DFT results

formula, symmetry, functional, remark, result
NiMnP2O7, C2, r2SCAN+U, -, vibrational entropy at 50 K 11 J/(mol K); vibrational entropy at 100 K 44 J/(mol K); vibrational entropy at 200 K 118 J/(mol K); vibrational entropy at 298 K 183 J/(mol K); vibrational entropy at 600 K 330 J/(mol K); vibrational entropy at 1000 K 458 J/(mol K)
MgRuSb, "Pnma, orthorhombic", r²SCAN, -, formation energy relative to the convex hull 101 meV/atom; E_coh per atom 3.78 eV atom⁻¹; DOS at the Fermi level 0.50 per eV per atom; unenhanced Sommerfeld coefficient γ 3.51 mJ/(mol K²); crystal density 7.15 g/cm³; formation energy with SOC -0.260 eV atom⁻¹
Am3Mn4O12Y, "Pm, monoclinic", r2SCAN+U, -, formation energy relative to the convex hull 17 meV/atom; DOS at the Fermi level 0.03 per eV per atom; unenhanced Sommerfeld coefficient γ 1.6 mJ/(mol K²); crystal density 8.63 g/cm³; formation energy with SOC -2.818 eV atom⁻¹
O6PdScSr2, "P2_1/c, monoclinic", r²SCAN, -, formation energy relative to the convex hull 7 meV/atom; E_coh per atom 5.28 eV atom⁻¹; DOS at the Fermi level 0.44 per eV per atom; unenhanced Sommerfeld coefficient γ 10.4 mJ/(mol K²); crystal density 5.54 g/cm³
CuS3TiTl, "Cmc2_1, orthorhombic", "r2SCAN+rVV10, harmonic", -, upper edge divided by lower edge of the lowest-frequency gap in the r2SCAN phonon spectrum (set to 1 without a gap) 1; r2SCAN-calculated energy of zero-point motion 35.0 meV/atom; r2SCAN vibrational entropy at 298 K 207.6 J/(mol K)
Zr0.4Cu0.35Al0.15Ni0.1 glass, -, r²SCAN, a learned potential made the glass, S_vib at T = 300 K 4.15 k_B per atom; ZPE 30.8 meV/atom
YCuO3, P63cm, r²SCAN, -, formation energy relative to the convex hull 70 meV/atom; E_coh per atom 5.54 eV atom⁻¹; DOS at the Fermi level 0.15 per eV per atom; unenhanced Sommerfeld coefficient γ 1.75 mJ/(mol K²); crystal density 5.46 g/cm³
Fe3NiPt6, P21/m, r²SCAN, -, formation energy relative to the convex hull 62 meV/atom; E_coh per atom 5.52 eV atom⁻¹; DOS at the Fermi level 0.56 per eV per atom; unenhanced Sommerfeld coefficient γ 13.2 mJ/(mol K²); crystal density 16.45 g/cm³; formation energy with SOC -0.232 eV atom⁻¹